Simulation summary

Ge1 Si1 V6 (210) surface (space group Pm-3)
functional: r2SCAN meta-GGA
workfunction: 4.3 eV

Fe1 O4 Sn1 Zn1 (101) surface (space group Imma), top layer Zn, then 4 O
functional: r2SCAN meta-GGA
workfunction: 4.6 eV

Ti3IrPtIn3 (space group P-6), (11-20) surface, ending in half a plane of In over IrPt
functional: r2SCAN meta-GGA
workfunction: 4.7 eV

Ti4Fe (space group I4/m), (110) surface
functional: r2SCAN meta-GGA
workfunction: 3.7 eV

Bi2 Sn1 Zn1 (101) surface (space group I-42d), top layer a half layer of Bi, then Zn
functional: r2SCAN+rVV10
workfunction: 4.3 eV

Mn7Pt9 (space group I4/mmm), (112) surface
functional: r2SCAN meta-GGA
workfunction: 4.4 eV

Co1 Ga4 Ir1 Sc2 (010) surface (space group Amm2), 8.1 Å film
functional: DFT (PBEsol)
workfunction: 4.4 eV

Li1 Rh4 Sc3 (01-18) surface (space group R-3m)
functional: r2SCAN meta-GGA
workfunction: 3.9 eV

Co4 Lu1 Y1 (001) surface (space group Immm)
functional: r2SCAN meta-GGA
workfunction: 3.0 eV

HfBe2 (space group P6/mmm), (10-12) surface
functional: r2SCAN meta-GGA
workfunction: 3.9 eV

TaV3C (space group Pnma), (212) surface
functional: DFT (PBEsol)
workfunction: 4.5 eV

WTiSi2C4 (space group P3m1), (11-20) surface, 7.9 Å film
functional: HSE06 hybrid DFT
workfunction: 4.1 eV

HoS (space group Fm-3m), (110) surface, ending in HoS over HoS
functional: r2SCAN meta-GGA
workfunction: 2.8 eV

Al1 Pd1 Zr2, slab model of the (110) surface, about 11 Å thick, with Si for the outermost Al
functional: DFT (PBEsol)
workfunction: 3.7 eV

Ag2 Ga4 Sc3 (001) surface (space group C2/m), 14.5 Å film
functional: r2SCAN meta-GGA
workfunction: 4.1 eV

N5 Sc4 Ti1 (101) surface (space group C2/m)
functional: r2SCAN meta-GGA
workfunction: 2.5 eV

GeAsTe3 (space group P21/m), (10-1) surface
functional: r2SCAN+rVV10
workfunction: 4.9 eV

C3 Mo1 Ti3 (001) surface (space group Cmcm), 10.7 Å film
functional: r2SCAN meta-GGA
workfunction: 4.2 eV

Ba2 In4 Pd1 Pt1 (100) surface (space group Amm2), top layer a half layer of In, then In and BaPt
functional: r2SCAN meta-GGA
workfunction: 4.2 eV

LaPdZn2Si (space group Imm2), (100) surface, 8.5 Å film
functional: HSE06 hybrid DFT
workfunction: 3.3 eV

Cu4 Pt3 (100) surface (space group C2/m), 15.6 Å film
functional: MGGAC
workfunction: 4.9 eV

PdRhO₂ delafossite (10-11) surface, top layer a half layer of Pd, then O
functional: r2SCAN meta-GGA
workfunction: 5.6 eV

Rh1 Ru1 S4 (100) surface (space group P2₁/c), top layer S, then Ru
functional: r2SCAN meta-GGA
workfunction: 4.5 eV

GdHf4Fe5 (space group P4/mmm), (001) surface
functional: r2SCAN meta-GGA
workfunction: 2.1 eV

Ni8Al (space group I4/mmm), (001) surface, 3.5 Å film
functional: optPBE-vdW
workfunction: 5.1 eV

B6 Cr5 (131) surface (space group Cmmm)
functional: r2SCAN meta-GGA
workfunction: 5.0 eV

Mo₄CH₂ (111) surface (space group Pbam)
functional: r2SCAN meta-GGA
workfunction: 4.4 eV

Ag3 Mg4 Tl1 (104) surface (space group P4/mmm)
functional: r2SCAN meta-GGA
workfunction: 4.0 eV

Co1 S1 Te1 (space group P3m1), nanosheet, 2 layers
functional: r2SCAN meta-GGA
remark: doubtful
workfunction: 4.6 eV

Ba1 Hf2 N5 Sc2 (0001) surface (space group R-3m)
functional: r2SCAN meta-GGA
workfunction: 2.8 eV

Co2Ag2Cu, (001) film, about 11 Å thick (on the ordered crystal's own axes), with In for the outermost Ag
functional: TM
workfunction: 4.2 eV

Hf1 N4 Zr3 (210) surface (space group Pm-3m), top layer HfZrN₂, then Zr₂N₂
functional: r2SCAN meta-GGA
workfunction: 2.5 eV